Simulation summary

NiCoRuV (space group Pmmm) / r²SCAN (remark: doubtful; another spin order may be lower) / magnetic moment: 1.47 μB per formula unit
CrZrHfN3 (space group P3m1) / r2SCAN+rVV10 (remark: another spin order may be lower) / net magnetic moment: 2.3 μB per formula unit
Zn2PCl (space group I-42d) / HSE / magnetic moment per formula unit: 0.00 μB
RuBaO4 (space group P2_1/c) / r²SCAN / magnetic moment: 0.00 μB per formula unit